Calculated properties

According to DFT-r2SCAN, Al alloyed with Tc (T = 700 K) has a change in crystal volume due to one solute atom of -6.05 Å^3.